We ran PBE on Ce2Si3 (Cmcm, No. 63) and found that its magnetic moment is 0.00 μB/formula unit.
When Zr2Ni7 (C2/m, No. 12) is calculated with r2SCAN, the magnetic moment per formula unit is 0.00 μB.
We ran r2SCAN on KHS (R3m, No. 160) and found that its net magnetic moment is 0.00 μB per formula unit.
When MgGeP2 (I-42d) is calculated with r2SCAN, the net magnetic moment is 0.00 μB per formula unit.
When Na6WN4 (P42/nmc) is calculated with r2SCAN, the total magnetic moment is 0.00 μB/formula unit.
When Mn2HfSe4 (P-3m1, No. 164) is calculated with r2SCAN+rVV10, the total spin moment is 0.00 μB per formula unit.
We ran HSE06 on VRe2 (Fd-3m, No. 227) (remark: another spin order may be lower) and found that its net magnetic moment is 1.84 μB/formula unit.
We ran PBEsol on CrFeCuGa (P4mm, No. 99) and found that its magnetic moment is 0.00 μB per formula unit.
When NiGe3 (P-1, No. 2) is calculated with r2SCAN, the magnetic moment is 0.00 μB/formula unit.
When Li2BaSi2 (I4/mmm, No. 139) is calculated with r2SCAN, the total spin moment per formula unit is 0.00 μB.
We ran HSE06 on NaAsTe2 (C2/c, No. 15) and found that its magnetic moment is 0.00 μB per formula unit.
When AgBiSiTe4 (I-4, No. 82) is calculated with r2SCAN+rVV10, the magnetic moment is 0.00 μB/formula unit.
We ran r2SCAN+rVV10 on NaGeN (P63mc) and found that its magnetic moment is 0.00 μB per formula unit.
When CeTe (Cmcm, No. 63) is calculated with PBE, the magnetic moment per formula unit is 1.63 μB.
We ran r2SCAN+rVV10 on orthorhombic SrBi2Ta2O9 (Cmc21, No. 36) and found that its net moment is 0.00 μB per formula unit.
When CaSc2Ni (P21/m, No. 11) is calculated with r2SCAN (remark: the magnetic order is undecided), the total spin moment is 0.09 μB per formula unit.
We ran HSEsol on Rb4LiSn8TeI2Cl17 (P1) and found that its magnetic moment is 0.00 μB per formula unit.
We ran r2SCAN on post-titanite CaGe2O5 and found that its magnetic moment is 0.00 μB/formula unit.
When CdCoSe2 (P-4m2, No. 115) is calculated with LDA (remark: not the ground state), the magnetic moment per formula unit is 2.94 μB.
When K2AuNbO4 (Amm2, No. 38) is calculated with r2SCAN+rVV10, the total magnetic moment per formula unit is 0.00 μB.
We ran HSE06 on Fe2Pd3Ni3 (Pmmm, No. 47) and found that its magnetic moment is 10.59 μB per formula unit.
We ran r2SCAN on Rb2ZnSnSe4 (I-4, No. 82) and found that its magnetic moment is 0.00 μB/formula unit.
When RbEuS2 (R-3m, No. 166) is calculated with HSE06, the total spin moment per formula unit is 6.0 μB.
When MnFe2Co (Pmmm) is calculated with WC (remark: another spin order may be lower), the total magnetic moment per formula unit is 8.02 μB.
We ran PBE on Hf4Ta2V7Mo5 (C2/m, No. 12) and found that its total spin moment is 0.00 μB/formula unit.
When Cs2MgSiS4 (C2, No. 5) is calculated with HSE06, the total spin moment per formula unit is 0.00 μB.
When Hf2TiSiO8 (I-4, No. 82) is calculated with r2SCAN, the magnetic moment is 0.00 μB/formula unit.
We ran PBEsol on ReFe3N (Pm-3m, No. 221) (remark: another spin order may be lower) and found that its total magnetic moment per formula unit is 4.49 μB.
We ran PBE on Rb4MoSeS3 (R3m, No. 160) (remark: another spin order may be lower) and found that its magnetic moment per formula unit is 2.00 μB.
When Sc2MnCo3 (P-3m1, No. 164) is calculated with rVV10+SOC (remark: another spin order may be lower), the total spin moment is 4.54 μB/formula unit.
When Fe2AgS4 (Fd-3m, No. 227) is calculated with HSE12s (remark: not the ground state), the net magnetic moment is 5.00 μB/formula unit.
We ran PBEsol+SOC on Cs2NiF4 (I4/mmm) and found that its net magnetic moment per formula unit is 0.00 μB.